## Ag2CdSe4Sn (No. 42)
r²SCAN-L results
unit cell volume (Z = 4): 912.2 Å³
volume per atom: 28.51 Å³

## CdPt5 (No. 123)
vdW-DF-C09 results
unit-cell volume: 93.72 Å³
number of atoms in the cell: 6